Calculated properties

- CuCo4GaS8 (space group F-43m): DFT (r2SCAN) root-mean-square displacement of Cu along one axis at 0 K 0.046 Å, root-mean-square displacement of Co along one axis at 0 K 0.036 Å, root-mean-square displacement of Ga along one axis at 0 K 0.039 Å, root-mean-square displacement of S along one axis at 0 K 0.044 Å